Calculated properties

Q: What does r2SCAN give for Pd₅Sc₆Sb (Cmmm)?
A: The unit cell volume (24 atoms) is 449.3 Å³.

Task: estimate the PET-OMat-S (machine-learned potential) result for molybdenum mononitride (MoN) (P6₃/mmc).
Answer: unit-cell volume (Z = 4) 80.75 Å³